Calculations on Zn₃AgRb₄F₁₂ (Im3̄m) with DFT-r2SCAN yield a 4p-projected electron count per Rb site in the occupied bands of 6.0, a DOS-weighted average of E − EF over occupied Rb 4p states of -8.52 eV, a 4d-projected electron count per Ag site in the occupied bands of 9.4, a DOS-weighted average of E − EF over occupied Ag 4d states of -2.52 eV, a 3d-projected electron count per Zn site in the occupied bands of 9.9 and a DOS-weighted average of E − EF over occupied Zn 3d states of -4.25 eV.

With DFT-r2SCAN, we obtain for RhIr (I41/amd) a 4d-projected electron count per Rh site in the occupied bands of 8.1, a DOS-weighted average of E − EF over occupied Rh 4d states of -3.32 eV, a 5d-projected electron count per Ir site in the occupied bands of 7.8 and a DOS-weighted average of E − EF over occupied Ir 5d states of -3.75 eV.

With DFT-r2SCAN, we obtain for AgInH₂P₂O₈ (P2₁/c) a 1s-projected electron count per H site in the occupied bands of 0.4, a mean energy of the filled hydrogen 1s states measured from the valence band edge of -8.58 eV, a 3p-projected electron count per P site in the occupied bands of 1.1, a mean energy of the filled phosphorus 3p states measured from the valence band edge of -6.08 eV, a 2p-projected electron count per O site in the occupied bands of 5.0 and a mean energy of the filled oxygen 2p states measured from the valence band edge of -3.84 eV.

Calculations on Li3Fe2GaO6 (P-3m1) with r2SCAN+U yield a 2p-projected electron count per O site in the occupied bands of 5.2 and a mean energy of the filled oxygen 2p states measured from the valence band edge of -2.82 eV.

With DFT-r2SCAN, we obtain for Pd₂Rh₅Sc₃P₂ (I4/mmm) a 3p-projected electron count per P site in the occupied bands of 3.6 and a DOS-weighted average of E − EF over occupied P 3p states of -5.11 eV.

With DFT-r2SCAN, we obtain for Ag₂CuSc₃ (P4/mmm) a 3d-projected electron count per Sc site in the occupied bands of 1.9, a DOS-weighted average of E − EF over occupied Sc 3d states of -1.77 eV, a 3d-projected electron count per Cu site in the occupied bands of 9.7, a DOS-weighted average of E − EF over occupied Cu 3d states of -3.32 eV, a 4d-projected electron count per Ag site in the occupied bands of 9.7 and a DOS-weighted average of E − EF over occupied Ag 4d states of -5.39 eV.

Calculations on CoTh₂Si₂ (C2/m) with DFT-r2SCAN yield a 3p-projected electron count per Si site in the occupied bands of 2.8 and a DOS-weighted average of E − EF over occupied Si 3p states of -2.71 eV.

With DFT-r2SCAN, we obtain for W₂Y₅C₇ (Cmmm) a 4d-projected electron count per Y site in the occupied bands of 2.0, a DOS-weighted average of E − EF over occupied Y 4d states of -3.00 eV, a 5d-projected electron count per W site in the occupied bands of 4.6, a DOS-weighted average of E − EF over occupied W 5d states of -3.03 eV, a 2p-projected electron count per C site in the occupied bands of 3.3 and a DOS-weighted average of E − EF over occupied C 2p states of -3.80 eV.

With DFT-r2SCAN, we obtain for Ca2AuSn (P4/mmm) a 5d-projected electron count per Au site in the occupied bands of 9.8, a DOS-weighted average of E − EF over occupied Au 5d states of -4.69 eV, a 5s-projected electron count per Sn site in the occupied bands of 1.7, a DOS-weighted average of E − EF over occupied Sn 5s states of -7.03 eV, a 5p-projected electron count per Sn site in the occupied bands of 3.5 and a DOS-weighted average of E − EF over occupied Sn 5p states of -1.86 eV.

With DFT-r2SCAN, we obtain for Rh₃MgLa₂Si₄ (P4̄m2) a 3p-projected electron count per Si site in the occupied bands of 2.9 and a DOS-weighted average of E − EF over occupied Si 3p states of -2.97 eV.

Calculations on Th₂Rb₇P₆Se₂₁ (P1̄) with r2SCAN+rVV10 yield a 4p-projected electron count per Se site in the occupied bands of 4.6 and a mean energy of the filled selenium 4p states measured from the valence band edge of -2.07 eV.

Calculations on Nd2Tc2O7 (Fd-3m) with DFT-r2SCAN yield a 5d-projected electron count per Nd site in the occupied bands of 1.2, a mean energy of the filled neodymium 5d states measured from the valence band edge of -4.40 eV, a 4d-projected electron count per Tc site in the occupied bands of 4.7, a mean energy of the filled technetium 4d states measured from the valence band edge of -3.41 eV, a 2p-projected electron count per O site in the occupied bands of 4.9 and a mean energy of the filled oxygen 2p states measured from the valence band edge of -3.94 eV.

With DFT-r2SCAN, we obtain for CrMoW₄ (P4/mmm) a 5d-projected electron count per W site in the occupied bands of 4.9, a DOS-weighted average of E − EF over occupied W 5d states of -3.15 eV, a 4d-projected electron count per Mo site in the occupied bands of 5.2, a DOS-weighted average of E − EF over occupied Mo 4d states of -3.15 eV, a 3d-projected electron count per Cr site in the occupied bands of 5.2 and a DOS-weighted average of E − EF over occupied Cr 3d states of -2.32 eV.

Calculations on Sr6In2P (P21/c) with DFT-r2SCAN yield a 5s-projected electron count per In site in the occupied bands of 1.7, a DOS-weighted average of E − EF over occupied In 5s states of -5.03 eV, a 5p-projected electron count per In site in the occupied bands of 3.3, a DOS-weighted average of E − EF over occupied In 5p states of -0.86 eV, a 3p-projected electron count per P site in the occupied bands of 5.0 and a DOS-weighted average of E − EF over occupied P 3p states of -2.28 eV.

Calculations on KGeAs (P6₃mc) with r2SCAN+rVV10 yield a 4s-projected electron count per As site in the occupied bands of 1.6, a mean energy of the filled arsenic 4s states measured from the valence band edge of -10.86 eV, a 4p-projected electron count per As site in the occupied bands of 3.7 and a mean energy of the filled arsenic 4p states measured from the valence band edge of -3.06 eV.

With r2SCAN+rVV10, we obtain for BiK₂Fr₄Sb (P6̄m2) a 5s-projected electron count per Sb site in the occupied bands of 1.8, a mean energy of the filled antimony 5s states measured from the valence band edge of -7.18 eV, a 5p-projected electron count per Sb site in the occupied bands of 4.7 and a mean energy of the filled antimony 5p states measured from the valence band edge of -0.40 eV.